DFT results

At the GGA-PBEsol level, Sc3Ti5P8 (R-3m) shows a volume of the conventional unit cell (hexagonal axes, 48 atoms) of 770.9 Å³. At the r²SCAN+rVV10 level, delta-calcium tellurite shows a unit cell volume (Z = 8) of 672.0 Å³. At the N12 level, Zr2GeTiO8 (I-4) shows a volume of the unit cell of 249.6 Å³, a number of atoms in the cell of 24 and a volume per atom of 10.40 Å³. According to GGA-PBEsol, CeRhIn (P-62m) has a volume of the unit cell (9 atoms) of 190.2 Å³. According to r²SCANh, PbLaGaTiO6 (R3) has a conventional cell volume (hexagonal axes, 30 atoms) of 356.1 Å³. According to r2SCAN meta-GGA, ZrSiS (P4/nmm) has a volume of the conventional unit cell of 102.6 Å³, a number of formula units Z of 2 and a volume per atom of 17.10 Å³. According to r²SCAN+rVV10, C28H16Cd2N4O8 (P-1) has a unit cell volume (Z = 1) of 594.5 Å³ and a volume per atom of 10.25 Å³. According to r²SCAN+rVV10, La2Rh3Bi5 (Cmc21) has a volume of the unit cell (40 atoms) of 975.2 Å³. At the HSE12s level, SrCd2O3 (Cmmm) shows a cell volume (Z = 2) of 193.2 Å³. According to r²SCAN+D4, Cu6AsSe (P4mm) has a unit cell volume of 117.5 Å³, a number of atoms in the cell of 8 and a volume per atom of 14.69 Å³. According to mBEEF, SrLa2Al2 (Cmmm) has a cell volume V (10 atoms) of 351.1 Å³. At the r2SCAN meta-GGA level, Ra7H12Cl2 (P-6) shows a unit cell volume of 462.2 Å³, a number of formula units Z of 1 and a volume per atom of 22.01 Å³. At the GGA-PBEsol level, Mn3Au3O8 (R32) shows a volume of the conventional unit cell (hexagonal axes, Z = 3) of 516.5 Å³ and a volume per atom of 12.30 Å³. At the r2SCAN meta-GGA level, Tl2As2SnS6 (P-3) shows a unit cell volume (11 atoms) of 285.2 Å³ and a volume per atom of 25.93 Å³. At the r²SCAN+rVV10 level, BaTa2Se2S2 (Pmm2) shows a unit cell volume (Z = 2) of 327.3 Å³. According to GGA-PBEsol, In2AlAs3 (P3m1) has a cell volume of 158.1 Å³, a number of atoms in the cell of 6 and a volume per atom of 26.35 Å³. At the r2SCAN meta-GGA level, Mg3Pt4Sb4 (P-43m) shows a volume of the conventional unit cell of 242.3 Å³ and a number of atoms in the cell of 11. According to r²SCAN+U+rVV10, K2CoCl6 (Fm-3m) has a cell volume V of 840.6 Å³ and a number of atoms in the cell of 36. At the DFT-LDA level, Mg2AsBr (R3m) shows a unit cell volume (hexagonal axes, 12 atoms) of 327.5 Å³ and a volume per atom of 27.29 Å³. According to r²SCAN+rVV10, TbIrSe3 (Pnma) has a unit cell volume of 419.0 Å³ and a number of formula units Z of 4. At the MACE-MPA-0+D3(BJ) (machine-learned potential) level, CaSrO4 (C2/m) shows a cell volume V of 166.8 Å³ and a number of formula units Z of 2. According to SevenNet-0+D3(BJ) (machine-learned potential), LaPbS2Cl (P21/m) has a conventional cell volume of 329.1 Å³ and a number of atoms in the cell of 10. At the MACE-MPA-0 (machine-learned potential) level, SrAl2O4 (strontium monoaluminate) (C2) shows a volume of the conventional unit cell (Z = 4) of 401.7 Å³. According to PBE+D3(BJ), LiPbAlAs2 (Pmmm) has a unit cell volume of 126.1 Å³ and a number of formula units Z of 1.